Calculated properties

At the LDA level, GaAlZn$_{2}$Ag$_{2}$Se$_{6}$ in P1 shows a unit cell volume of 276.7 Å³ and a number of formula units Z of 1.
At the r2SCAN level, Ta$_{8}$Ba$_{2}$O$_{11}$ in I4/mmm shows a cell volume V of 572.0 Å³ and a number of atoms in the cell of 42.
At the MACE-MPA-0 (machine-learned potential) level, K2AgAuTe2 in P-6m2 shows a unit cell volume of 200.5 Å³ and a number of formula units Z of 1.
At the r2SCAN+U+rVV10 level, TiSbO$_{2}$ in Pm shows a volume of the conventional unit cell (Z = 4) of 255.7 Å³.